DFT results

DFT-r2SCAN gives ditungsten nitride (W2N) (space group P63/mmc, No. 194) a superconducting temperature at other mu star (0.10) of 4.8 K and a superconducting temperature at other mu star (0.16) of 2.1 K.